r²SCAN+rVV10 shifted to the HSE06 gap predicts that ZrHTeCl (#160) has a calculated excess of the optical onset over the energy gap of 0.33 eV, an E_onset (direct absorption, α = 10/μm) of 2.56 eV, an absorption coefficient at 589 nm from direct transitions of 0.00 per μm and a maximum theoretical PV efficiency for a 0.5-micrometer-thick absorber (direct absorption only) of 10.7 %.